DFT results

- V15OsB16 (space group Pm): DFT (r2SCAN) conventional cell volume (32 atoms) 289.0 Å³
- LuInO3 (space group C2/m): DFT (PBE) unit cell volume (20 atoms) 278.1 Å³
- NiZrF6 (space group Fm-3m): DFT (PBEsol) volume of the unit cell (32 atoms) 506.3 Å³
- KNa5H4F2 (space group Cmmm): DFT (r2SCAN) volume of the unit cell (24 atoms) 353.2 Å³
- Ba6Pd2Ag (space group P-31m): DFT (r2SCAN) cell volume 424.3 Å³, number of atoms in the cell 9, volume per atom 47.15 Å³
- SnHf3O8 (space group P3m1): CHGNet 0.3.0+D3(BJ) (machine-learned potential) volume of the unit cell 359.4 Å³, number of formula units Z 1
- TiRhPtZn (space group I-4m2): DFT (PBEsol) volume of the unit cell 112.4 Å³, number of atoms in the cell 8
- CdGa2SnO6 (space group P-6m2): SevenNet-l3i5 (machine-learned potential) unit cell volume (10 atoms) 132.0 Å³
- Cu2CdVS2Se2 (space group Fmm2): hybrid DFT (HSE06) unit-cell volume (32 atoms) 688.9 Å³, volume per atom 21.53 Å³
- Hf2Au4Cd3 (space group P-3m1): DFT (PBEsol) unit cell volume (Z = 1) 167.7 Å³, volume per atom 18.64 Å³
- Rb2SrHfO4 (space group I-4): DFT (r2SCAN) unit cell volume 352.8 Å³, number of atoms in the cell 16
- CuAlTe2 (space group Pmn21): SG4 unit cell volume 214.9 Å³, number of formula units Z 2, volume per atom 26.86 Å³
- AgAl7 (space group P4/mmm): EAM (force field) volume of the conventional unit cell (8 atoms) 133.3 Å³
- ZrSi2 (space group P21/m): vdW-DF2 unit cell volume (Z = 2) 108.4 Å³
- HfTaO3N (space group P21): r2SCANh conventional cell volume 133.1 Å³, number of formula units Z 2
- Ti5Ag3 (space group P-4m2): DFT (PBEsol) conventional cell volume (Z = 1) 130.5 Å³